Calculated properties

Compound	Space group	Case	Method	Remark	Result
monoclinic hafnium oxide	-	substitutional lanthanum impurity at the hafnium site paired with a substitutional indium impurity at the hafnium site	hybrid DFT (HSE06)	the host may rearrange around In_Hf–La_Hf(+2); the host may rearrange around In_Hf(+1); the host may rearrange around La_Hf(+1)	binding energy E$_b$ (In$_\text{Hf}^{+1}$ + La$_\text{Hf}^{+1}$ → (In$_\text{Hf}$–La$_\text{Hf}$)$^{+2}$, energy cost of separating the pair) 0.99 eV
wurtzite aluminum nitride	P6$_3$mc	missing aluminum atom paired with a substitutional oxygen impurity at the nitrogen site	DFT (r2SCAN)	v_Al can rearrange into a lower defect	binding energy E$_b$ (O$_\text{N}^{+1}$ + v$_\text{Al}^{0}$ → (O$_\text{N}$–v$_\text{Al}$)$^{+1}$, energy cost of separating the pair) 1.14 eV; binding energy E$_b$ (O$_\text{N}^{+1}$ + v$_\text{Al}^{-1}$ → (O$_\text{N}$–v$_\text{Al}$)$^{0}$, energy cost of separating the pair) 2.12 eV; binding energy E$_b$ (O$_\text{N}^{+1}$ + v$_\text{Al}^{-2}$ → (O$_\text{N}$–v$_\text{Al}$)$^{-1}$, energy cost of separating the pair) 2.58 eV; binding energy E$_b$ (O$_\text{N}^{+1}$ + v$_\text{Al}^{-3}$ → (O$_\text{N}$–v$_\text{Al}$)$^{-2}$, energy cost of separating the pair) 3.01 eV
α-quartz silica	P3$_2$21	fluorine in an interstitial position paired with a substitutional sulfur impurity at the oxygen site	hybrid DFT (HSE06)	S_O–F_i(+3) can rearrange into a lower defect; S_O–F_i(+3) may not be converged; the host may rearrange around S_O–F_i(+3); S_O(+2) may not be converged; the host may rearrange around S_O(+2); F_i(+1) can rearrange into a lower defect; F_i can rearrange into a lower defect	binding energy E$_b$ (S$_\text{O}^{+2}$ + F$_\text{i}^{+1}$ → (S$_\text{O}$–F$_\text{i}$)$^{+3}$, energy cost of separating the pair) 2.18 eV